Formula & Symmetry & System & Functional & Remark & Result \\
\hline
Tb3CuSnS7 & P63, #173 & Sb-on-Sn substitution (Sb_Sn) & r2SCAN with HSE06 band edges & - & emission width at 300 K (electron capture at charge +1) 0.44 eV \\
SiO2 & I-42d & P on Si's site & r2SCAN with HSE06 band edges & further charges may be stable & emission width at 300 K (hole capture at charge -1) 0.97 eV \\
cubic Sc2O3 & Ia-3 & interstitial Na & r2SCAN with HSE06 band edges & further charges may be stable & emission width at 300 K (hole capture at charge 0) 0.66 eV \\
Zn4(P2S6)3 & C2/m, #12 & As-on-S substitution (As_S), Wyckoff position 4i (0.4, 0, 0.12) & r2SCAN+rVV10 with HSE06 band edges & - & emission width at 300 K (hole capture at charge -1) 0.54 eV \\
Cu2AlBS4 & I-4, #82 & Ni-on-Cu substitution (Ni_Cu), 2c site (0, 0.5, 0.25) & r2SCAN with HSE06 band edges & - & emission width at 300 K (hole capture at charge -1) 0.24 eV \\
CaGe4O9 & C2, #5 & Li-on-Ca substitution (Li_Ca) & r2SCAN with HSE06 band edges & - & emission width at 300 K (electron capture at charge 0) 0.73 eV \\
strontium tellurate (SrTeO4) & Pbcn, #60 & Sr self-interstitial (Sr_i) & r2SCAN with HSE06 band edges & further charges may be stable & emission width at 300 K (hole capture at charge 0) 0.67 eV \\
magnesium cyanamide (MgCN2) & P63/mmc, #194 & Dy-on-Mg substitution (Dy_Mg) & r2SCAN with HSE06 band edges & further charges may be stable & emission width at 300 K (hole capture at charge -1) 0.90 eV \\